Computed values

Task: estimate the r²SCAN+rVV10 result for TlCu(CO3)(OH) [P63/m].
Answer: mean phonon frequency (Tl) 55 cm-1, mean phonon frequency (Cu) 203 cm-1, mean phonon frequency (H) 1649 cm-1, mean phonon frequency (C) 976 cm-1 and mean phonon frequency (O) 483 cm-1

Task: estimate the r²SCAN+rVV10 with HSE06 band edges result for orthorhombic Si₂CN₄(100) covered by cubic MgS(100).
Answer: valence offset (film less substrate) 0.150 eV and conduction offset (film less substrate) -1.78 eV

Q: What does r²SCAN with spin–orbit coupling give for Sr₂Ca₃Sb₄ [P2₁/c] (remark: The undoped crystal's own electrons and holes change the coefficient by 10 μV/K or more up to 10¹⁸ per cm³ at 300 K, up to 10²⁰ at 600 K and up to 10²⁰ at 900 K, and the second set's often at heavier doping and lower temperature too. Those values, of which some even have their sign reversed, hang on the gap, and on giving electrons and holes the same relaxation time. r2SCAN usually makes a gap too narrow. HSE06 gives these bands a gap of 0.52 eV)?
A: The undoped Seebeck coefficient (best conducting, 300 K) is 88 μV/K, the undoped Seebeck coefficient (best conducting, 600 K) is 30 μV/K, the undoped Seebeck coefficient (best conducting, 900 K) is -3 μV/K, the undoped Seebeck coefficient (second, 300 K) is -451 μV/K, the undoped Seebeck coefficient (second, 600 K) is -349 μV/K and the undoped Seebeck coefficient (second, 900 K) is -292 μV/K.

Q: What does r²SCAN+U give for Ba₂Be₂UO₆ [R3̄m]?
A: The sizes of spin moments (with spin-orbit coupling, U) is 1.59 μB and the net spin moment (with spin-orbit coupling) is 1.92 μB per formula unit.

Q: What does DFT (r2SCAN) give for Lu₂ScO₂ [I4/mmm]?
A: The calculated band gap is 0.0 eV.

Task: estimate the DFT (r2SCAN) result for YGa₄ScN₆ [P3m1].
Answer: lowest optical phonon at the zone centre (negative if imaginary) 33.28 cm⁻¹, mean electronic relative permittivity 5.976, long-wavelength refractive index (mean over directions) 2.445 and birefringence (extraordinary less ordinary index) -0.070

Task: estimate the DFT (r2SCAN) result for Sc₂NiAu₃ [P4mm].
Answer: field gradient Vzz (Ni) -4.85 ×10²¹ V/m², field gradient's asymmetry (Ni) 0.00, quadrupole coupling size (Ni) 19.0 MHz and highest NQR line (Ni) 9.50 MHz

Task: estimate the DFT (r2SCAN) result for HfNb₃N₂ [P4mm] (on the lattice of HfW3N2).
Answer: elastic constant C33 483.4 GPa, elastic constant C44 93.14 GPa, Poisson's ratio (Hill average) 0.326, longitudinal speed of sound in a polycrystal 6.689 km/s, transverse speed of sound in a polycrystal 3.400 km/s and elastic Debye temperature 487.9 K